Calculated properties

ZrP2O6F2 (space group P-3m1), holes
functional: HSE06+SOC
Seebeck coefficient α for a doping density of 1e+18/cm³ at 600 K: 712 μV/K
Seebeck coefficient α for a doping density of 1e+19/cm³ at 600 K: 514 μV/K
Seebeck coefficient α for a doping density of 1e+20/cm³ at 600 K: 316 μV/K
Seebeck coefficient α for a doping density of 1e+21/cm³ at 600 K: 123 μV/K

tetragonal Ca₃MgSe₄ (space group P4/mmm, no. 123), hole carriers
functional: r2SCAN+SOC
Seebeck coefficient α for a doping density of 1e+18/cm³ at 600 K: 583 μV/K
Seebeck coefficient α for a doping density of 1e+19/cm³ at 600 K: 385 μV/K
Seebeck coefficient α for a doping density of 1e+20/cm³ at 600 K: 197 μV/K
Seebeck coefficient α for a doping density of 1e+21/cm³ at 600 K: 59 μV/K

orthorhombic SrYCuTe₂Se (space group Cmcm, no. 63), hole carriers
functional: r2SCAN+SOC
remark: The undoped crystal's own electrons and holes change the coefficient by 10 μV/K or more up to 10¹⁸ per cm³ at 900 K, and the second set's often at heavier doping and lower temperature too. Those values hang on the gap, and on giving electrons and holes the same relaxation time. r2SCAN usually makes a gap too narrow. HSE06 gives these bands a gap of 1.10 eV
Seebeck coefficient α for a doping density of 1e+18/cm³ at 600 K: 538 μV/K
Seebeck coefficient α for a doping density of 1e+19/cm³ at 600 K: 345 μV/K
Seebeck coefficient α for a doping density of 1e+20/cm³ at 600 K: 176 μV/K
Seebeck coefficient α for a doping density of 1e+21/cm³ at 600 K: 59 μV/K

triclinic Y₂SiO₄(CO₃) (space group P1̄, no. 2), hole carriers
functional: r2SCAN+SOC
remark: The holes are so heavy that they may hop rather than move in bands, which the calculation assumes
Seebeck coefficient α for a doping density of 1e+18/cm³ at 600 K: 779 μV/K
Seebeck coefficient α for a doping density of 1e+19/cm³ at 600 K: 581 μV/K
Seebeck coefficient α for a doping density of 1e+20/cm³ at 600 K: 382 μV/K
Seebeck coefficient α for a doping density of 1e+21/cm³ at 600 K: 179 μV/K

Ca2Al2O5 (space group Fmmm), holes
functional: r2SCAN+SOC
Seebeck coefficient α for a doping density of 1e+18/cm³ at 600 K: 651 μV/K
Seebeck coefficient α for a doping density of 1e+19/cm³ at 600 K: 452 μV/K
Seebeck coefficient α for a doping density of 1e+20/cm³ at 600 K: 254 μV/K
Seebeck coefficient α for a doping density of 1e+21/cm³ at 600 K: 74 μV/K

tetragonal Zn₅In₂S₈ (space group I4̄m2, no. 119), hole carriers
functional: r2SCAN+SOC
Seebeck coefficient α for a doping density of 1e+18/cm³ at 600 K: 717 μV/K
Seebeck coefficient α for a doping density of 1e+19/cm³ at 600 K: 519 μV/K
Seebeck coefficient α for a doping density of 1e+20/cm³ at 600 K: 324 μV/K
Seebeck coefficient α for a doping density of 1e+21/cm³ at 600 K: 145 μV/K

orthorhombic Y₃ScO₆ (space group Cmc2₁, no. 36), conduction-band electrons
functional: r2SCAN+SOC
Seebeck coefficient α for a doping density of 1e+18/cm³ at 600 K: -742 μV/K
Seebeck coefficient α for a doping density of 1e+19/cm³ at 600 K: -544 μV/K
Seebeck coefficient α for a doping density of 1e+20/cm³ at 600 K: -346 μV/K
Seebeck coefficient α for a doping density of 1e+21/cm³ at 600 K: -148 μV/K

rhombohedral RbPrS₂ (space group R3̄m, no. 166), hole carriers
functional: r2SCAN+SOC
Seebeck coefficient α for a doping density of 1e+18/cm³ at 600 K: 674 μV/K
Seebeck coefficient α for a doping density of 1e+19/cm³ at 600 K: 477 μV/K
Seebeck coefficient α for a doping density of 1e+20/cm³ at 600 K: 290 μV/K
Seebeck coefficient α for a doping density of 1e+21/cm³ at 600 K: 152 μV/K

Sr2Mg3H10 (space group C2/m), electrons
functional: r2SCAN+SOC
Seebeck coefficient α for a doping density of 1e+18/cm³ at 600 K: -596 μV/K
Seebeck coefficient α for a doping density of 1e+19/cm³ at 600 K: -398 μV/K
Seebeck coefficient α for a doping density of 1e+20/cm³ at 600 K: -205 μV/K
Seebeck coefficient α for a doping density of 1e+21/cm³ at 600 K: -66 μV/K

tetragonal germanium ditelluride (space group I4̄2d, no. 122), conduction-band electrons
functional: r2SCAN+SOC
remark: The undoped crystal's own electrons and holes change the coefficient by 10 μV/K or more up to 10¹⁹ per cm³ at 600 K and up to 10¹⁹ at 900 K, and the second set's often at heavier doping and lower temperature too. Those values hang on the gap, and on giving electrons and holes the same relaxation time. r2SCAN usually makes a gap too narrow. HSE06 gives these bands a gap of 0.61 eV
Seebeck coefficient α for a doping density of 1e+18/cm³ at 600 K: -97 μV/K
Seebeck coefficient α for a doping density of 1e+19/cm³ at 600 K: -280 μV/K
Seebeck coefficient α for a doping density of 1e+20/cm³ at 600 K: -152 μV/K
Seebeck coefficient α for a doping density of 1e+21/cm³ at 600 K: -51 μV/K

tetragonal ordered Mg₀.₂₅Cd₀.₂₅Zn₀.₅Se (space group I4̄2m, no. 121), conduction-band electrons
functional: r2SCAN+SOC
Seebeck coefficient α for a doping density of 1e+18/cm³ at 600 K: -343 μV/K
Seebeck coefficient α for a doping density of 1e+19/cm³ at 600 K: -162 μV/K
Seebeck coefficient α for a doping density of 1e+20/cm³ at 600 K: -50 μV/K

triclinic PbSbF₇ (space group P1̄, no. 2), hole carriers
functional: r2SCAN+SOC
remark: The holes are so heavy that they may hop rather than move in bands, which the calculation assumes
Seebeck coefficient α for a doping density of 1e+18/cm³ at 600 K: 765 μV/K
Seebeck coefficient α for a doping density of 1e+19/cm³ at 600 K: 566 μV/K
Seebeck coefficient α for a doping density of 1e+20/cm³ at 600 K: 369 μV/K
Seebeck coefficient α for a doping density of 1e+21/cm³ at 600 K: 180 μV/K